Simulation summary

At the r2SCAN level, LaMgGa (P-62m) shows a unit cell volume (Z = 3) of 230.2 Å³ and a volume per atom of 25.58 Å³.